DD-RSH-CAM predicts that interstitial H in La4N2Se3 (space group C2/c) has a charge-state transition level (−/+) referenced to the VBM of 2.17 eV and a charge-state transition level (−/+) under the CBM of 0.43 eV. r²SCAN gives the silicon–hafnium complex (Si_{N}–Hf_{Si}) in beta-Si3N4 (remark: Hf_Si–Si_N(+3) may not be converged) a charge-state transition level (+/3+) referenced to the VBM of 1.00 eV. r2SCAN with HSE06 band edges gives magnesium replacing aluminum (Mg_{Al}) in tetragonal ordered CuIn0.5Al0.5Se2 (space group I-42m) a charge-state transition level (−/0) referenced to the VBM of 0.08 eV and a charge-state transition level (−/0) under the CBM of 1.10 eV. r2SCAN+rVV10 with HSE06 band edges gives Se on S's site in Sr4SeS3 (space group C2/m) (site 2d at 0 0.5 0.5) a charge-state transition level (0/+) referenced to the VBM of 0.01 eV and a charge-state transition level (0/+) under the CBM of 3.27 eV. HSE gives Bi on Ca's site in CaBi6V4O20 (space group P-1) (remark: further charges may be stable) a charge-state transition level (0/+) referenced to the VBM of 2.78 eV and a charge-state transition level (0/+) under the CBM of 1.20 eV. DD-RSH-CAM predicts that nitrogen replacing oxygen (N_{O}) in cubic K2AgSb3O9 (space group Pn-3) (Wyckoff site 24h, x = 0.04, y = 0.09, z = 0.75) has a charge-state transition level (0/+) referenced to the VBM of 0.72 eV, a charge-state transition level (0/+) under the CBM of 4.18 eV, a charge-state transition level (−/0) referenced to the VBM of 3.24 eV and a charge-state transition level (−/0) under the CBM of 1.67 eV. DD-RSH-CAM gives an arsenic-on-aluminum antisite defect (As_{Al}) in WZ AlAs (remark: further charges may be stable) a charge-state transition level (+/2+) referenced to the VBM of 0.67 eV, a charge-state transition level (+/2+) under the CBM of 1.86 eV, a charge-state transition level (0/+) referenced to the VBM of 1.11 eV, a charge-state transition level (0/+) under the CBM of 1.43 eV, a charge-state transition level (2−/0) referenced to the VBM of 2.28 eV and a charge-state transition level (2−/0) under the CBM of 0.26 eV. HSE gives the sulfur–cadmium complex (S_{N}–Cd_{Ga}) in wurtzite GaN (space group P63mc) a charge-state transition level (0/+) referenced to the VBM of 0.05 eV and a charge-state transition level (0/+) under the CBM of 3.15 eV. r2SCAN with HSE06 band edges gives O vacancy in tetragonal YOF (space group P4/nmm) (remark: further charges may be stable) a charge-state transition level (+/2+) referenced to the VBM of 4.11 eV, a charge-state transition level (+/2+) under the CBM of 2.53 eV, a charge-state transition level (0/+) referenced to the VBM of 4.60 eV, a charge-state transition level (0/+) under the CBM of 2.03 eV, a charge-state transition level (−/0) referenced to the VBM of 5.95 eV and a charge-state transition level (−/0) under the CBM of 0.69 eV. HSE gives the vacancy–tantalum complex (V_{Sn}–Ta_{Sn}) in rutile SnO2 (space group P42/mnm) (remark: Ta_Sn–v_Sn(+1) can rearrange into a lower defect; the host may rearrange around Ta_Sn–v_Sn(+1); the host may rearrange around Ta_Sn–v_Sn(0); Ta_Sn–v_Sn can rearrange into a lower defect) a charge-state transition level (0/+) referenced to the VBM of 1.36 eV and a charge-state transition level (0/+) under the CBM of 1.48 eV. r2SCAN with HSE06 band edges gives interstitial O in Bi2(SeO3)3 (space group P21/c) (remark: further charges may be stable) a charge-state transition level (2−/0) referenced to the VBM of 2.68 eV and a charge-state transition level (2−/0) under the CBM of 2.10 eV. r2SCAN+rVV10 with HSE06 band edges predicts that Sn on As's site in CsCdAsSe3 (space group P21/c) has a charge-state transition level (−/0) referenced to the VBM of 1.25 eV and a charge-state transition level (−/0) under the CBM of 1.58 eV. HSE predicts that a hydrogen interstitial (H_{i}) in tetragonal CaWO4 (space group I41/a) has a charge-state transition level (0/+) referenced to the VBM of 4.17 eV, a charge-state transition level (0/+) under the CBM of 1.52 eV, a charge-state transition level (−/0) referenced to the VBM of 4.38 eV and a charge-state transition level (−/0) under the CBM of 1.31 eV. DD-RSH-CAM gives a vanadium-on-tellurium antisite defect in monoclinic V2Te2O9 (space group P21/c) (atomic position 4e: 0.14, 0.02, 0.29) a charge-state transition level (0/+) referenced to the VBM of 1.47 eV, a charge-state transition level (0/+) under the CBM of 2.82 eV, a charge-state transition level (−/0) referenced to the VBM of 1.84 eV and a charge-state transition level (−/0) under the CBM of 2.45 eV. r²SCAN gives O on P's site in zinc-blende GaP (space group F-43m) a charge-state transition level (0/+) referenced to the VBM of 1.05 eV and a charge-state transition level (−/0) referenced to the VBM of 1.21 eV. In the lab, GaP (F-43m) shows a defect level above the valence band of 1.4515 eV (for O, donor level, counted from valence band top, photoneutralization threshold). HSE predicts that the tantalum–silicon complex (Ta_{Zr}–Si_{Zr}) in monoclinic ZrO2 (space group P21/c) (remark: some electrons of Si_Zr–Ta_Zr(-2) may be the host's own) has a charge-state transition level (2−/−) referenced to the VBM of 4.95 eV and a charge-state transition level (2−/−) under the CBM of 0.25 eV.